Calculated properties

crystal & space group & system & method & rigidity modulus [GPa] & modulus of elasticity in tension [GPa] \\
\hline
orthorhombic Na$_5$NiO$_4$ & Pbca & - & r2SCAN meta-GGA & 21 & 54 \\
trigonal V$_2$Mo & P-3m1 & no spin & r2SCAN meta-GGA & 64.2 & 176 \\